Calculated properties

Task: estimate the HSE result for MnPt2 (space group #71) (remark: not the ground state).
Answer: magnetic moment 1.57 μB/atom

Q: What does LDA give for 3C-SiC (space group F-43m)?
A: The theoretical band gap is 1.38 eV.
Experimentally, SiC (F-43m) has a band gap of 2.36 eV (3C, 298 K).

Task: estimate the r2SCAN+U result for Sr3CrTa2O9 (space group P-3m1).
Answer: interband ε2 (0.5 eV) 1.4, interband ε2 (0.75 eV) 1.5, interband ε2 (1 eV) 0.86, interband ε2 (1.25 eV) 0.42, interband ε2 (1.5 eV) 0.22 and interband ε2 (2 eV) 0.08

Task: estimate the r2SCAN shifted to the HSE06 gap result for CdTaSbO6 (space group P-31c).
Answer: refractive index at long wavelengths 2.00, electronic permittivity 4.01, refractive index at 589 nm 2.05, birefringence at long wavelengths 0.125, birefringence at 589 nm 0.135 and Abbe number 33

Q: What does r²SCAN give for TiCu3 (space group Pmmn) (-3% uniaxial strain along [010], other dimensions held)?
A: The mean distance to the nearest neighbour is 2.498 Å, the shortest distance from Ti to its first shell of neighbours is 2.533 Å and the longest distance from Ti to its first shell of neighbours is 2.618 Å.

Task: estimate the GGA-PBEsol result for zinc-blende GaN (space group F-43m) (temperature: 300, grain: 20).
Answer: lattice thermal conductivity along c at 300 K by the Boltzmann equation in PBEsol 215.56 W/(m K)
Experimentally, GaN (wurtzite, P63mc) has a thermal conductivity of 225 W/(m K) (along c, low defect density, natural isotopes).

Task: estimate the strained cells' levels (r2SCAN, without spin-orbit coupling) result for rhombohedral LaWN3 (temperature: 600, bands: hse06, carriers: holes, doping: 19).
Answer: holes' deformation potential 1.2 eV

Task: estimate the r²SCAN result for Hf2TiNi3PdAs4 (space group #6).
Answer: resistivity times mean free path along worst axis 294 ×10⁻¹⁶ Ω m²

Task: estimate the r2SCAN+rVV10 result for Ga2CrS4 (space group #2).
Answer: band centre from the valence band top (filled shells, S 3p) -4.81 eV

Task: estimate the HSE result for Ge at the Ta position (site 1 of 2) in BiTaO4 (space group #2) (site fraction 1/4).
Answer: substitution energy 6.95 eV

Q: What does r²SCAN give for a defect pair of a H interstitial and As at the Si position in α-quartz SiO2 (remark: As_Si–H_i(+2) is lower with its parts further apart)?
A: The metastable transition level above valence band (+2/+1) is 1.25 eV.

Q: What does revTPSS give for Rb2ZrF6 (space group P-3m1)?
A: The formation energy is -3.36 eV/atom.

Q: What does r2SCAN+rVV10 give for dilute-limit Ta incorporation in monoclinic MoTe2 (remark: it replaces Mo; with a chemical potential of -0.87 eV for the replaced atom)?
A: The heat of solution from its element is -1.33 eV.

Task: estimate the r²SCAN result for CuGeO3 (space group P21/c).
Answer: rms displacement along one axis at 0 K (Cu) 0.041 Å, rms displacement along one axis at 0 K (Ge) 0.033 Å and rms displacement along one axis at 0 K (O) 0.053 Å

Task: estimate the r²SCAN result for MgTiRhAl (space group F-43m) (remark: signs depend on the cell's orientation).
Answer: second-harmonic coefficient (d14) 54.0 pm/V

Task: estimate the r²SCAN result for LaCo4Ge4 (space group #87).
Answer: electrons per atom (filled shells, Ge 4s) 1.4, band centre from the Fermi level (filled shells, Ge 4s) -9.32 eV, electrons per atom (filled shells, Ge 4p) 2.9 and band centre from the Fermi level (filled shells, Ge 4p) -3.82 eV